Simulation summary

r2SCAN meta-GGA gives Al2Ga2MgCa [P-3m1, trigonal] a volume of the conventional unit cell (6 atoms) of 119.8 Å³. PET-MAD-S 1.6 (machine-learned potential) predicts that Sn4PbGe3Se2Te6 [Pm] has a cell volume V (16 atoms) of 486.4 Å³ and a volume per atom of 30.40 Å³. r2SCAN+rVV10 predicts that C11H7AuIN [P-1, triclinic] has a unit cell volume (42 atoms) of 527.9 Å³ and a volume per atom of 12.57 Å³. PET-OMat-S (machine-learned potential) gives RhAuCu4 [Pmmm] a conventional cell volume (6 atoms) of 79.90 Å³ and a volume per atom of 13.32 Å³. r2SCAN meta-GGA predicts that Cu4Pd4Ni [I4/mmm, tetragonal] has a volume of the unit cell of 234.5 Å³ and a number of atoms in the cell of 18. r2SCAN+rVV10 gives Hf4TiS4Se6 [P3m1] a unit-cell volume (15 atoms) of 351.4 Å³. MACE-MPA-0 (machine-learned potential) gives BiAuNi2 [F-43m, cubic] a volume of the unit cell (Z = 4) of 274.7 Å³. GGA-PBE gives LuSmO3 [Cm, monoclinic] a unit-cell volume (Z = 6) of 428.1 Å³. B3LYP gives KTlH2I4 [I422] a unit cell volume (16 atoms) of 617.4 Å³. GGA-PBE predicts that SnCo2Er6 [Immm, orthorhombic] has a cell volume V (Z = 4) of 878.8 Å³. r2SCAN meta-GGA predicts that bromellite (BeO) has a volume of the unit cell of 27.40 Å³ and a number of atoms in the cell of 4. AFQMC gives zinc-blende ZnSe [F-43m, cubic] a unit-cell volume (Z = 4) of 181.4 Å³ and a volume per atom of 22.67 Å³. PET-OMAD-S (machine-learned potential) gives PdCu4Sb [F-43m] a conventional cell volume of 326.2 Å³ and a number of formula units Z of 4. SevenNet-0 (machine-learned potential) gives Zr4Ta2C3 [P3m1, trigonal] a unit cell volume (Z = 1) of 144.7 Å³ and a volume per atom of 16.08 Å³. vdW-DF-cx predicts that In4BiSb3 [I4mm] (remark: doubtful: it relaxed to a cell whose proportions differ from the given one's by over 8%) has a unit-cell volume (16 atoms) of 450.4 Å³. r2SCAN meta-GGA predicts that Ir2Zr3Si [Fd-3m, cubic] has a unit cell volume of 1715 Å³ and a number of formula units Z of 16.